Formula, Symmetry, Method, Lowest optical-branch frequency at the BZ center (negative for an imaginary mode) [cm^-1]
Mg5Se2Te3, R3m, r2SCAN meta-GGA, 28.66